Simulation summary

Formula; Symmetry; System; Functional; Remark; Result
Pb4As3; R-3m, rhombohedral; -; optB86b-vdW; -; volume 28.5 Å^3/atom
PdGeSe4; P2/m, monoclinic; -; PET-OMAD-S (machine-learned potential); doubtful: it includes the strain energy of another functional's geometry; E_form -0.26 eV per atom
Sc5Ni2As; I4/mcm, tetragonal; -; r2SCAN; -; "color coordinate L* 73; CIE a* 6; color parameter b* 4; C* (CIELAB color) 7"
LaGeN2F; Cmcm, orthorhombic; -2.4% [100] uniaxial strain, lateral dimensions fixed; r2SCAN; -; wavenumber of the lowest-lying optical phonon at the Brillouin zone centre (negative if imaginary) 54.72 cm-1